Simulation summary

Formula; Symmetry; Functional; Result
KH2SeI; Pmma; r2SCAN+rVV10; unit-cell volume (Z = 2) 306.6 Å³
trigonal SnPtSSe3; P3m1; rev-vdW-DF2; cell volume V (6 atoms) 136.0 Å³
rhombohedral ZnIn4As4S; R3m; DFT-PBEsol; "unit cell volume (hexagonal axes) 797.1 Å³; number of formula units Z 3; volume per atom 26.57 Å³"
delafossite PtCoO2; -; DFT-PBEsol; "cell volume V (hexagonal axes) 121.1 Å³; number of atoms in the cell 12"